Calculated properties

Al2Cu3Sr [Pnma], (100)-oriented surface
functional: the study of adsorption in HSE06 (starting from r2SCAN's structures)
adsorption energy of H by HSE06: -0.75 eV
adsorption energy of N by HSE06: -0.70 eV
adsorption energy of H less that of N by HSE06: -0.04 eV

Hf5NSi3 [P6_3/mcm], (11-22)-oriented surface
functional: the study of adsorption in HSE06 (starting from r2SCAN's structures)
adsorption energy of H by HSE06: -1.22 eV